First-principles data

ZnSnN2 [P3m1] was studied in GGA-PBE, where its unit-cell volume equals 56.30 Å³, its number of formula units Z equals 1 and its volume per atom equals 14.08 Å³.
gamma-TiAl was studied in DFT-LDA, where its cell volume V (Z = 1) equals 30.64 Å³ and its volume per atom equals 15.32 Å³.